First-principles data

[PBEsol] monoclinic LaCuSnS3 [P2_1/m]: net magnetic moment = 0.00 μB/formula unit
[r2SCAN+U] LiFeF4 [Pbcn]: net magnetic moment = 0.00 μB/formula unit
[r2SCAN] ZnTaF7 [Imma]: net magnetic moment = 0.00 μB/formula unit
[r2SCAN] orthorhombic MgIn2Cl4 [Pbam]: net magnetic moment = 0.00 μB/formula unit
[r2SCAN] orthorhombic Sc3Ni [Pnma]: net magnetic moment = 0.00 μB/formula unit
[r2SCAN] rhombohedral In2O3: net magnetic moment = 0.00 μB/formula unit
[r2SCAN] Sr(ClO4)2 [Fddd]: net magnetic moment = 0.00 μB/formula unit
[r2SCAN] tetragonal MnAlSi [P4/nmm]: net magnetic moment = 2.1 μB/formula unit
[r2SCAN] cubic Ba3NTe [Pm-3m]: net magnetic moment = 0.00 μB/formula unit
[r2SCANh] α-NbO2 [I4_1/a]: net magnetic moment = 0.00 μB/formula unit
[HSE06] tetragonal PbTiO3 [P4mm]: net magnetic moment = 0.00 μB/formula unit
[WC] cubic Nb4FeS8 [F-43m] (remark: another spin order may be lower): net magnetic moment = 4.18 μB/formula unit